First-principles data

Fe$_5$Rh$_4$Ir (No. 83) by PBE => unit cell volume (10 atoms) 136.4 Å³
BaPd$_3$Zn$_2$ (No. 191) by r2SCAN => unit cell volume (6 atoms) 113.6 Å³
Pb2SnSiSb4 (I-4) by PET-MAD-S 1.6 (machine-learned potential) => unit cell volume 448.7 Å³, number of formula units Z 2
L12 ScAl$_3$ by PBEsol => unit cell volume 67.40 Å³, number of formula units Z 1, volume per atom 16.85 Å³